{"compound": "Ca6Te5Se", "space_group": "C2/m", "method": "r2SCAN+rVV10", "E above hull [meV atom⁻¹]": 13, "energy of cohesion [eV per atom]": 4.36, "D_calc [g/cm^3]": 4.29, "E_form (SOC) [eV per atom]": -1.974}